First-principles data

| Compound | Space group | Method | Result |
|---|---|---|---|
| cesium sodium yttrium chloride (Cs2NaYCl6) | #225 | LDA | unit cell volume 1130 Å³; number of atoms in the cell 40 |
| PbSi5Ge4C2 | #8 | PET-OMat-S (machine-learned potential) | volume of the conventional unit cell (24 atoms) 458.3 Å³; volume per atom 19.10 Å³ |
| Co2FeMn | #123 | r2SCAN | unit cell volume (Z = 1) 45.88 Å³ |
| Cu2AgScF8 | #82 | r2SCAN+D3(BJ)-ATM | unit cell volume 290.3 Å³; number of atoms in the cell 24 |
| TlLa3N | #221 | r2SCAN+rVV10 | volume of the conventional unit cell (Z = 1) 133.6 Å³ |
| LaMgNO | #26 | BEEF-vdW | unit cell volume 135.0 Å³; number of formula units Z 2; volume per atom 16.88 Å³ |
| In2SbAs | #8 | r2SCAN | unit cell volume 508.9 Å³; number of formula units Z 4 |
| LiMgAs | F-43m | MS1 | cell volume V 234.6 Å³; number of atoms in the cell 12; volume per atom 19.55 Å³ |
| MgSrGe | #129 | r2SCAN+rVV10 | conventional cell volume (6 atoms) 155.2 Å³ |
| Ni2Co3Fe5 | #123 | PET-OMat-S (machine-learned potential) | unit-cell volume (Z = 1) 114.4 Å³; volume per atom 11.44 Å³ |
| W8SiGe3 | #89 | HSE06 | volume of the conventional unit cell 179.4 Å³; number of formula units Z 1 |
| Co3PdSiGe3 | #8 | HSE06 | cell volume (Z = 2) 212.3 Å³; volume per atom 13.27 Å³ |
| Sc2SnO4 | P21/c | r2SCAN+rVV10 | unit-cell volume (Z = 4) 393.1 Å³; volume per atom 14.04 Å³ |
| gadolinium oxycarbonate (Gd2O2(CO3)) | #62 | r2SCAN | unit cell volume (Z = 4) 405.1 Å³ |
| BiSn2Ag12P | #139 | PBEsol | unit-cell volume (Z = 2) 577.6 Å³; volume per atom 18.05 Å³ |
| CoSeO3·H2O | P21/c | r2SCAN+U+rVV10 | cell volume V (32 atoms) 344.3 Å³ |